Computed values

## Tl$_3$Er$_7$In$_6$O$_{24}$ [R$\bar{3}$, #148]
r2SCAN meta-GGA results
remark: 4f moments left out
net magnetization: 0.00 Bohr magnetons per atom

## Ba$_2$PdAl$_3$ [P6$_3$/mmc, #194]
r2SCAN meta-GGA results
bulk elastic modulus: 39 GPa

## beta-Si$_3$N$_4$, B substituting for Si paired with Hf substituting for Si
HSE06 hybrid DFT results
remark: some electrons of B_Si–Hf_Si(-3) may be the host's own; some electrons of Hf_Si(-2) may be the host's own
complex binding energy (positive means attraction) for (B$_\text{Si}$-Hf$_\text{Si}$)$^{3-}$ from B$_\text{Si}^{-}$ + Hf$_\text{Si}^{2-}$: -0.45 eV

## Ba2Gd(BO3)2Cl [P21/m]
r2SCAN meta-GGA results
average frequency weighted by the Ba partial VDOS: 93 cm^-1
average frequency weighted by the Gd partial VDOS: 143 cm^-1
average frequency weighted by the B partial VDOS: 897 cm^-1
average frequency weighted by the O partial VDOS: 454 cm^-1
average frequency weighted by the Cl partial VDOS: 121 cm^-1

## C$_4$H$_{14}$Br$_4$N$_2$Pd [P2$_1$/c, #14]
r²SCAN+rVV10 results
principal component of the electric field gradient at the nitrogen site: 1.35 ×10²¹ V/m²
η$_Q$(N): 0.28
magnitude of e²qQ/h at the N site: 0.665 MHz
highest ν$_{NQR}$(N): 0.546 MHz

## La$_3$Ru$_2$Ga$_7$ [Cmmm, #65]
r2SCAN meta-GGA results
average atomic basin volume of lanthanum from Bader analysis: 24.5 Å³
average atomic basin volume of ruthenium from Bader analysis: 20.8 Å³
average atomic basin volume of gallium from Bader analysis: 20.8 Å³

## TaCN$_3$ [Pnma, #62]
r²SCAN+rVV10 results
calculated bandgap energy: 1.83 eV

## HgCd$_2$O$_3$ [R$\bar{3}$m, #166], antisite Cd on the Hg sublattice, atomic chemical potentials pinned by the products of host decomposition
r²SCAN with HSE06 band edges results
formation energy (E$_F$ = E$_g$/2): 1.06 eV

## Fe$_2$Te [P$\bar{3}$m1, #164]
HSE06+D3(BJ) results
calculated bandgap energy: 0.00 eV

## Mo$_2$CrMn [Fm$\bar{3}$m, #225]
WC results
calculated bandgap energy: 0.00 eV

## Mg$_2$NiWO$_6$ [P2$_1$/c, #14]
r²SCAN+U results
principal component of the electric field gradient at the magnesium site: -1.73 ×10²¹ V/m²
η$_Q$(Mg): 0.46
magnitude of e²qQ/h at the Mg site: 8.32 MHz
highest ν$_{NQR}$(Mg): 2.40 MHz
principal component of the electric field gradient at the nickel site: -4.21 ×10²¹ V/m²
η$_Q$(Ni): 0.67

## MgMn$_2$RuC [P4/mmm, #123]
r2SCAN meta-GGA results
density of states at the Fermi level: 0.31 per eV per atom

## Ca$_2$BiI [R$\bar{3}$m, #166]
HSE06 with spin-orbit coupling results
calculated bandgap energy: 1.05 eV

## SnFeCo2O6 [R3]
r²SCAN+U results
formation energy relative to the convex hull: 84 meV per atom
density ρ: 6.25 g/cc
formation energy with SOC: -1.522 eV/atom

## non-crystalline 43.8SnO$_2$·18.3In$_2$O$_3$·27.2SiO$_2$·10.7HfO$_2$
r²SCAN+rVV10 results
remark: a learned potential made the glass; this method failed its lab check; its conductivities tend to be low
thermal conductivity (Allen-Feldman, 100 K): 0.385 W/m-K
thermal conductivity (Allen-Feldman, 150 K): 0.506 W/m-K
thermal conductivity (Allen-Feldman, 200 K): 0.589 W/m-K
thermal conductivity (Allen-Feldman, 250 K): 0.647 W/m-K
thermal conductivity (Allen-Feldman, 400 K): 0.738 W/m-K
thermal conductivity (Allen-Feldman, 500 K): 0.767 W/m-K

## SrSc$_2$(SeO$_3$)$_4$ [P$\bar{1}$, #2], N substituting for O, Wyckoff 2i, at 0.28 0.02 0.68 in direct coordinates
r²SCAN with HSE06 band edges results
number of unpaired spins in charge state +3: 0.00
number of unpaired spins in charge state +2: 1
number of unpaired spins in charge state +1: 0.00
number of unpaired spins in charge state 0: 1
number of unpaired spins in charge state -1: 0.00

## SrCaAlNbO$_6$ [F$\bar{4}$3m, #216]
HSE06 hybrid DFT results
E$_f$: -3.08 eV/atom

## Mn2VBr6 [C2/m]
r²SCAN+U+rVV10 results
energy of exfoliation: 12.9 meV/Å^2
layer exfoliation energy (ΔE$_{exf}$): 55 meV per atom
monolayer IP: 6.06 eV
electron affinity (EA) of a single layer: 3.19 eV

## SrF$_2$(110) covered by Sn(100)
r²SCAN+rVV10 with HSE06 band edges results
n-SBH: 3.85 eV

## Gd$_4$GaSbS$_9$ [Aea2, #41]
r²SCAN+D4 results
remark: in its own antiferromagnetic order
net magnetization: 0.00 Bohr magnetons per atom

## YCoNi [Imma, #74]
r2SCAN meta-GGA results
density of states at the Fermi level: 0.71 per eV per atom

## Ag$_6$Zn$_5$Al [Cmmm, #65]
r2SCAN meta-GGA results
density of states at the Fermi level: 0.23 per eV per atom

## DyZn5Al3 [I4/mmm]
r2SCAN meta-GGA results
imaginary part of the interband dielectric function at 0.5 eV: 107
imaginary part of the interband dielectric function at 0.75 eV: 75
imaginary part of the interband dielectric function at 1 eV: 65
imaginary part of the interband dielectric function at 1.25 eV: 57
imaginary part of the interband dielectric function at 1.5 eV: 51
imaginary part of the interband dielectric function at 2 eV: 33

## LiTlZrF6 [P312], +3% biaxial strain in the (0001) plane, other dimensions held
DFT (PBEsol) results
remark: without LO-TO splitting
maximum zone-center phonon frequency (no LO-TO splitting): 557 cm^-1